Calculations on α-CuGaO$_{2}$ with ensemble Monte Carlo (on r2SCAN's valleys corrected by HSE06) (remark: with imaginary phonons left out) yield an electron v$_{avg}$ from x = 0 to 50 nm under an applied field of 300 kV/cm of 2.15 10⁷ cm/s and a drift velocity of electrons in an electric field of 300 kV/cm of 1.48 10⁷ cm/s.